Simulation summary

[PBEsol] Cu2Al2S3O [Pm] (remark: doubtful): harmonic average of the effective mass of holes over crystal directions = 0.811 m_0
[r2SCAN with HSE06 band edges] FeAs4 [C2221], phosphorus substitutional on arsenic (P_{As}), Wyckoff position 8c at (0.22, 0.48, 0.7), growth conditions giving the defect its lowest formation energy: defect formation enthalpy with the Fermi energy at midgap = 0.25 eV
[r2SCAN] Ca6Cu3Ge5 [Cm]: ρ × λ (worst axis) = 239 ×10⁻¹⁶ Ω m²
[r2SCAN+rVV10] P63/mmc Os(10-11)/P63mc GaN(10-10) junction: smallest cross-interface atomic separation = 2.04 Å, interface dipole potential step ΔV = 0.905 eV
[r2SCAN+rVV10] Y6ScSe8 [Fm-3m]: per-atom electron population of the occupied Y(4d) states = 2.1, per-atom electron population of the occupied Sc(3d) states = 1.7, occupied Sc 3d band center relative to the Fermi level = -3.41 eV, per-atom electron population of the occupied Se(4p) states = 4.6, occupied Se 4p band center relative to the Fermi level = -4.85 eV
[r2SCAN-L] Ta2WFe [P4/mmm], spins alternating (110) planes: DOS near EF (about ±0.4 eV) = 0.752 states/eV per atom, maximum local spin moment = 0.771 μB
[r2SCAN] Ca6Mg2Rh [Fm-3m]: abs. cross section per particle volume (small sphere in water, 400–700 nm) = 57 μm²/μm³, abs. cross section per particle volume (small sphere in water, 700–1350 nm) = 4.8 μm²/μm³
[r2SCAN] Hf2VN4 [Fd-3m]: net magnetic moment μ = 0.00 Bohr magnetons per atom
[r2SCAN] V4SiSb2 [I4/mcm]: per-atom electron population of the occupied Sb(5p) states = 3.7, occupied Sb 5p band center relative to the Fermi level = -3.73 eV
[PBEsol+U] bilayer ruthenate Ca3Ru2O7: single-crystal elastic constant C11 = 195 GPa, single-crystal elastic constant C12 = 149 GPa, single-crystal elastic constant C13 = 112 GPa, single-crystal elastic constant C22 = 235 GPa, single-crystal elastic constant C23 = 108 GPa, single-crystal elastic constant C33 = 270 GPa
[r2SCAN+U and HSE06] MoO(PO4) [Cc]: static k value = 8.6
[r2SCAN] Fe2CoRuSb8 [P2/m]: electric field gradient Vzz at Ru = 14.1 ×10²¹ V/m², asymmetry parameter η of the Ru EFG tensor = 0.70, magnitude of the Ru quadrupole coupling constant = 156 MHz, Ru NQR frequency ν_NQR (highest line) = 43.5 MHz
[r2SCAN+rVV10] Cd2Sn2Sb3P [C2], at 600 K: median mean free path Λ of thermal energy carriers = 74 nm, median group speed of heat-conducting phonon modes = 1.9 km/s, median τ of heat-carrying phonons = 35 ps
[PBEsol] BaSr2Ga4O9 [R32], at the lattice parameters of BaSr2In4O9: lowest q = 0 optical phonon frequency ν_opt (minus sign if imaginary) = -235.3 cm^-1
[r2SCAN] Rh3GeB [P4/mbm]: Rh 4d partial density of states at the Fermi level per eV per Rh atom = 0.27, Ge 4s partial density of states at the Fermi level per eV per Ge atom = 0.002, Ge 4p partial density of states at the Fermi level per eV per Ge atom = 0.039, B 2p partial density of states at the Fermi level per eV per B atom = 0.017
[PBEsol] K2NaLiS2 [P-4m2]: mean atomic volume = 23.4 A^3/atom